Simulation summary

Crystal; Symmetry; Functional; Result
manganese distannide; I4/mcm, #140; BLYP; "unit cell volume 268.7 Å³; number of atoms in the cell 12"
Cd3 Pb1 Te4; Pmm2, #25; DFT-HSE06; "unit cell volume 306.5 Å³; number of atoms in the cell 8; volume per atom 38.31 Å³"
As4 K4 Mn2 Ti1; P-42c, #112; r²SCAN+rVV10; "unit cell volume 577.7 Å³; number of atoms in the cell 22; volume per atom 26.26 Å³"
TiMnCoPt; Pmmm; DFT-r2SCAN; unit cell volume (4 atoms) 55.68 Å³
BaCa2MgO; P4/mmm; DFT-HSE06; unit cell volume (Z = 1) 139.9 Å³
Pd1 Pt1 Si2 Ti2; Pmn2_1, #31; DFT-PBE; "unit cell volume 179.4 Å³; number of atoms in the cell 12"
Rb3KS2; P-4m2; DFT-r2SCAN; unit cell volume (6 atoms) 227.1 Å³
Co2 Ge1 Si1; P2_1, #4; SevenNet-l3i5+D3(BJ) (machine-learned potential); unit cell volume (8 atoms) 90.31 Å³
Ba1 Ga2 Ge1 Zn1; I-4m2, #119; BEEF-vdW; "unit cell volume 234.5 Å³; number of formula units Z 2"
Ge1 Ni1 V1; P2_1/m, #11; MACE-MPA-0 (machine-learned potential); "unit cell volume 77.43 Å³; number of atoms in the cell 6"
Cu4 Pd1 U1; F-43m, #216; mBEEF; "unit cell volume 332.5 Å³; number of atoms in the cell 24"
Sc1 Se1 Y1; P4/nmm, #129; DFT-r2SCAN; unit cell volume (6 atoms) 131.5 Å³
Re3 Sn2 Ta10 W5; R-3m, #166; DFT-r2SCAN; "unit cell volume (hexagonal axes) 1025 Å³; number of formula units Z 3"
ZrCo2; Fd-3m; DFT-PBE; unit cell volume (Z = 8) 329.5 Å³
Ba1 O9 Sr1 V3; Cc, #9; PBE+U; unit cell volume (56 atoms) 803.6 Å³
niobium disulfide; P4_2/mnm, #136; PET-OMAD-S (machine-learned potential); unit cell volume (Z = 2) 117.6 Å³
ScGa2; P6/mmm; r²SCAN+rVV10; "unit cell volume (Z = 1) 51.87 Å³; volume per atom 17.29 Å³"
Ag1 Sn1; P6_3/mmc, #194; DFT-PBEsol; unit cell volume (Z = 2) 89.88 Å³
Ni1 Sb15 Si16 Te48; R3, #146; r²SCAN+rVV10; "unit cell volume (hexagonal axes, Z = 3) 7658 Å³; volume per atom 31.91 Å³"
spinel zinc gallate; -; r²SCAN+rVV10; "unit cell volume 573.4 Å³; number of formula units Z 8"
Mg6 O8 Ti1; Fm-3m, #225; r²SCAN+rVV10; "unit cell volume (Z = 4) 594.0 Å³; volume per atom 9.900 Å³"
Al1 Ca4 Zn1; P4/mmm, #123; SCAN+rVV10; "unit cell volume (6 atoms) 182.2 Å³; volume per atom 30.36 Å³"
Ag1 Nb1; Pm-3m, #221; WC; "unit cell volume (Z = 1) 34.88 Å³; volume per atom 17.44 Å³"
Ba2Zn15Al2; R-3m; DFT-r2SCAN; "unit cell volume (hexagonal axes) 999.8 Å³; number of atoms in the cell 57; volume per atom 17.54 Å³"